AlGaO3 (#160)
functional: LDA
remark: doubtful: it relaxed to a cell whose proportions differ from the given one's by over 8%
volume of the unit cell (hexagonal axes): 143.6 Å³
number of atoms in the cell: 15
volume per atom: 9.576 Å³

ordered Ge0.25Si0.75O2 (#65)
functional: SevenNet-0+D3(BJ) (machine-learned potential)
unit cell volume: 199.0 Å³
number of atoms in the cell: 24

Hf8C3N2 (#12)
functional: r2SCAN
unit cell volume: 384.8 Å³
number of formula units Z: 2

BiPbCsCl6 (#149)
functional: PET-MAD-S 1.6 (machine-learned potential)
cell volume: 353.8 Å³
number of atoms in the cell: 9

Pt2Ni (#166)
functional: r2SCAN
unit cell volume (hexagonal axes, 36 atoms): 509.4 Å³

Mg2CdZnS4 (R3m)
functional: HSE06
unit cell volume (hexagonal axes): 430.2 Å³
number of formula units Z: 3

KLaO4C (#187)
functional: PBEsol
volume of the conventional unit cell: 108.6 Å³
number of formula units Z: 1
volume per atom: 15.51 Å³

Cd6Sn2Se7Te (Pm)
functional: PBEsol
unit cell volume: 382.3 Å³
number of formula units Z: 1

Sc3ZnO (Pm-3m)
functional: vdW-DF-C09
cell volume V (5 atoms): 80.00 Å³

Ti2RhPtAl2 (P-6m2)
functional: rev-vdW-DF2
unit cell volume: 89.47 Å³
number of formula units Z: 1

BaZr(BO3)2 (C2/c)
functional: r2SCAN
unit cell volume (40 atoms): 482.0 Å³
volume per atom: 12.05 Å³

face-centered cubic Pt
functional: GFN1-xTB (tight binding)
conventional cell volume (4 atoms): 69.13 Å³
volume per atom: 17.28 Å³

KBSe3 (Cc)
functional: PBEsol
volume of the unit cell (20 atoms): 501.2 Å³

ZnPtF4 (#82)
functional: vdW-DF3-opt1
volume of the unit cell (12 atoms): 155.3 Å³
volume per atom: 12.94 Å³

C8H7BrO2Ru (#2)
functional: r2SCAN+D3(BJ)
volume of the conventional unit cell (38 atoms): 450.3 Å³

SnCSi3 (#8)
functional: HSE06
cell volume V: 356.3 Å³
number of atoms in the cell: 20